formula; symmetry; functional; spectral reflectance R(λ) at 450 nm [%]; spectral reflectance R(λ) at 550 nm [%]; spectral reflectance R(λ) at 633 nm [%]; spectral reflectance R(λ) at 650 nm [%]
yttrium scandium palladium oxide Y2ScPdO; P4/mmm; r²SCAN; 37; 54; 45; 43
GaGeNaTe3; Cmcm; r²SCAN+rVV10; 43; 47; 43; 42
palladium gold antimonide PdAu2Sb4; C2/m; r²SCAN; 68; 71; 71; 72
intermetallic CaPd4InSn2; R-3m; r²SCAN; 42; 45; 52; 53
intermetallic MgPt2Zn6; C2/m; r²SCAN; 59; 61; 64; 65
intermetallic LiCaSn; P-6m2; r²SCAN; 53; 48; 43; 43
Y2Ag3SnS6; C2/m; r²SCAN; 26; 28; 25; 26
yttrium iridium copper germanide YIrCuGe2; I-4m2; r²SCAN; 42; 41; 42; 44
BaAu2Ga3; P6/mmm; r²SCAN; 60; 66; 68; 69
Hf5TiC5; C2/m; r²SCAN; 44; 47; 51; 50
intermetallic LaZrZn2; P4/mmm; r²SCAN; 61; 53; 53; 53
Ba2In3Sn2; C2/m; r²SCAN; 59; 56; 55; 56
potassium barium mercury arsenide K2BaHgAs2; Pmc2_1; r²SCAN+rVV10; 33; 35; 38; 38
intermetallic Sc3ZrRu4; R-3m; r²SCAN; 42; 47; 42; 41
intermetallic TiRhCuIn; F-43m; r²SCAN; 45; 49; 50; 52
intermetallic ZnGa4Al7; P-3m1; r²SCAN; 92; 91; 90; 90